{"compound": "CuSe2", "space_group": "Pa-3", "method": "r2SCAN", "Tc with μ* = 0.10 [K]": 3.0, "Tc with μ* = 0.16 [K]": 1.3}
{"compound": "ThRh2B2C", "space_group": "I4/mmm", "method": "PBEsol + SOC", "Tc with μ* = 0.10 [K]": 0.00, "Tc with μ* = 0.16 [K]": 0.00}
{"compound": "ε-Ag3Sn", "space_group": "Pmmn", "method": "r2SCAN", "Tc with μ* = 0.10 [K]": 0.15, "Tc with μ* = 0.16 [K]": 0.00}
{"compound": "B2 NiGa", "method": "r2SCAN", "Tc with μ* = 0.10 [K]": 1.4, "Tc with μ* = 0.16 [K]": 0.37}
{"compound": "BaCuIn2Sn", "space_group": "I4mm", "method": "PBEsol + SOC", "Tc with μ* = 0.10 [K]": 0.45, "Tc with μ* = 0.16 [K]": 0.00}
{"compound": "NiAs-type PtBi", "space_group": "P63/mmc", "method": "PBEsol + SOC", "Tc with μ* = 0.10 [K]": 1.2, "Tc with μ* = 0.16 [K]": 0.41}
{"compound": "hexagonal WC", "space_group": "P-6m2", "method": "PBEsol + SOC", "Tc with μ* = 0.10 [K]": 0.00, "Tc with μ* = 0.16 [K]": 0.00}
{"compound": "LiPtGa2", "space_group": "Fm-3m", "method": "PBEsol + SOC", "Tc with μ* = 0.10 [K]": 0.85, "Tc with μ* = 0.16 [K]": 0.19}